r2SCAN+U and HSE06 gives FeCaO2 (space group P-421m) a maximum squared thickness-shear coupling factor of 9.3 %, a highest transverse thin-film piezoelectric coefficient e31,f of 0.83 C m⁻² and a highest figure of merit for piezoelectric energy harvesting of 6.0 GPa.